We ran N12 on tetragonal Zr3O4 in I4/mmm, #139 and found that its volume of the unit cell (14 atoms) is 168.7 Å³.
When tetragonal TiAuIn2 in P4/mmm, #123 is calculated with SOGGA11, the volume of the conventional unit cell (4 atoms) is 80.00 Å³.
When monoclinic ordered Sn0.5Ge0.5BiSbTe4 in P2, #3 is calculated with MACE-MPA-0 (machine-learned potential), the cell volume V (14 atoms) is 489.0 Å³.
When tetragonal Nb3Cr2Ru in P4/mmm, #123 is calculated with r²SCAN, the unit cell volume (Z = 1) is 90.78 Å³ and the volume per atom is 15.13 Å³.
We ran r²SCAN on orthorhombic CaBiTaO5 in Pbca, #61 and found that its unit cell volume (64 atoms) is 917.8 Å³.
When hexagonal Sc6BiSb in P-6m2, #187 is calculated with GGA-PBE, the unit cell volume (Z = 1) is 184.6 Å³.
We ran MACE-MPA-0 (machine-learned potential) on cubic La3Au3Bi4 in I-43d, #220 and found that its conventional cell volume is 1145 Å³, its number of atoms in the cell is 40 and its volume per atom is 28.63 Å³.
We ran r²SCAN on Mo3Ru2Al in P4/mmm and found that its volume of the conventional unit cell (6 atoms) is 88.40 Å³.